Computed values

Ti2Fe2Ir2AlGa (P-4m2), 1 + 1 superlattice / HSE / volume 13.1 Å³ per atom
CaAl2Te4 (P4/nbm, No. 125), H interstitial / r2SCAN+rVV10 with HSE06 band edges / transition level above valence band (+1/-1) 1.20 eV / transition level below conduction band (+1/-1) 0.78 eV
PKU-5 (Al4B6O15) / r²SCAN / mean on site force constant (Al) 355 N/m / mean on site force constant (B) 642 N/m / mean on site force constant (O) 417 N/m
Mg2Sc2O5 (Cmcm) / r²SCAN / density 3.89 g/cm³ / cohesive energy 6.24 eV/atom
HfRhPdSn (F-43m) / r2SCAN-L / density of states within about 0.2 eV of the Fermi level 0.578 states/eV per atom / mean Fermi velocity 4.003 10⁵ m/s
Ni2Fe3P6TeO24 (R3, No. 146) / r2SCAN+U / nearest neighbours (P–O) 1.50 Å / nearest neighbours (Fe–O) 1.93 Å / nearest neighbours (Te–O) 2.04 Å / nearest neighbours (Ni–O) 2.06 Å
K3DyY2O6 (C2/m, No. 12) / r2SCAN shifted to the HSE06 gap / refractive index at long wavelengths 1.80 / electronic permittivity 3.23 / refractive index at 589 nm 1.82 / birefringence at long wavelengths 0.068 / birefringence at 589 nm 0.073 / Abbe number 43
La8NiIn3 (P63mc, No. 186) / r²SCAN / electrons per atom (filled shells, La 5d) 2.2 / band centre from the Fermi level (filled shells, La 5d) -1.49 eV / electrons per atom (filled shells, La 4f) 0.1 / band centre from the Fermi level (filled shells, La 4f) -1.14 eV / electrons per atom (filled shells, Ni 3d) 8.8 / band centre from the Fermi level (filled shells, Ni 3d) -2.23 eV
caustic soda (P21/m, No. 11) / GW (G₀W₀@r2SCAN) / theoretical least direct gap 7.35 eV / quasiparticle weight at valence top 0.79 / quasiparticle weight at conduction bottom 0.87
SrFeCr2O8 (P-3m1), +2% uniaxial strain along [11-20] / GGA-PBEsol / volume 14.1 Å³ per atom
Lu2Ge2O7 (P-1) / HSE / theoretical least direct gap 5.42 eV / theoretical band gap with spin-orbit coupling 5.30 eV
MoPt2Si3 (Pmc21, No. 26) / r²SCAN / interband ε2 (3 eV) 16 / interband ε2 (5 eV) 15
cubic Si(110) with a pyroxene-type BiGaO3(001) overlayer / r2SCAN+rVV10 / work of separation 1.64 J/m² / shortest distance across 1.69 Å / interface dipole -0.18 eV
In3Ga2P3Sb2 (R3m, No. 160) / GGA-PBEsol / lowest optical phonon at the zone centre (negative if imaginary) 24.00 cm⁻¹
Sc3Zr3RuTe2 (P-62m, No. 189) / r²SCAN / electrons per atom (filled shells, Sc 3d) 1.9 / band centre from the Fermi level (filled shells, Sc 3d) -1.88 eV / electrons per atom (filled shells, Zr 4d) 3.3 / band centre from the Fermi level (filled shells, Zr 4d) -1.96 eV / electrons per atom (filled shells, Ru 4d) 7.5 / band centre from the Fermi level (filled shells, Ru 4d) -2.58 eV
Ga3B3As4P2 (P3m1, No. 156) / PET-MAD-S 1.6 (machine-learned potential) / elastic constant C44 62.65 GPa / Poisson's ratio (Hill average) 0.206 / Vickers hardness (empirical estimate) 10.68 GPa / longitudinal speed of sound in a polycrystal 6.275 km/s / transverse speed of sound in a polycrystal 3.817 km/s / elastic Debye temperature 486.4 K